{"formula": "GaIn₃As₃P", "sg": "P4/mmm, no. 123", "case": "under biaxial strain of +1.2% in the (001) plane", "xc": "PBEsol", "density of states within about 0.2 eV of the Fermi level [states/eV per atom]": 0.555, "energy relative to the unstrained cell [meV/atom]": 3.130, "mean in-plane stress, positive in tension [GPa]": 2.017}